formula	space group	system	functional	result
MgSnSb2	I-42d, #122	Al on the Sn site	r2SCAN+rVV10 with HSE06 band edges	(0/1-) defect level above the top of the valence band 0.02 eV; (0/1-) defect level below the bottom of the conduction band 1.00 eV
CaCuPuSe3	Cmcm, #63	-	r2SCAN shifted to the HSE06 gap	refractive index n (λ → ∞) 2.63; high-frequency dielectric constant 6.94; n(589 nm) 3.23; long-wavelength birefringence 0.151; optical birefringence at 589 nm 0.641; direct absorption onset at α = 1 μm⁻¹ 1.91 eV
hexagonal pentatitanium trisilicide	-	-	r2SCAN	V_zz at the Si nucleus 3.20 ×10²¹ V/m²; EFG asymmetry parameter η at the Si site 0.68
C8H8BF2LiN2O4	P21/m	(100) surface, ending in F (out of C2F) over B, O2F, 2 C, 2 H, 2 O, 2 H, 2 H, 2 C, Li, 2 C (out of C2F) and C2H2, from the bulk band edges	HSE06	surface electron affinity (EA) 3.77 eV
PdZnAl	I4mm, #107	-	r2SCAN	mean atomic volume 14.2 Å³/atom
BaPr2PdO5	P4/mbm, #127	-	HSE06	high-frequency dielectric constant 4.75; RI 2.18; birefringence magnitude 0.076; sub-gap reflectivity R 0.138; high-frequency polarizability α_∞ 18.3 Å³ per formula unit
FeRh3Al2	P4/mmm	Ni substituting for Fe, 1 in 4	HSE06	density of states within about 0.4 eV of the Fermi energy 0.136 states/eV per atom; spin polarisation of the electronic states near the Fermi level 1.71 %; total magnetic moment per cell 14.89 μ_B; highest spin magnetic moment among all atomic sites 3.731 μ_B
Fe2Be17	R-3m, #166	compare: mixture	LDA against the same mixture relaxed again	LDA energy relative to the mixture of competing phases -33 meV/atom
SrZn3O4	Pm-3m, #221	-	HISS+SOC	theoretical minimum direct band gap 2.627 eV
Ba2Eu2BiAsO	I4mm	-	HSE06	theoretical bandgap 0.26 eV
C7H4O2ClF	P-1	-	r2SCAN + SOC	spin-orbit-induced spin splitting in the valence band 0.00 meV; valence-band linear Rashba/Dresselhaus spin-splitting coefficient 0.00 eV Å; SOC-induced conduction-band spin splitting 0.00 meV; conduction-band spin-splitting constant α 0.00 eV Å
fcc Ca	Fm-3m	(111) surface, ending in Ca over Ca	r2SCAN	azimuthally averaged tensile surface stress 0.0 N/m